First-principles data

NiAs-type NbS, under uniaxial strain of -2% in the [1-100] direction
functional: mBEEF
calculated band gap: 0.00 eV

Au3Ti (#139)
functional: HISS
calculated band gap: 0.00 eV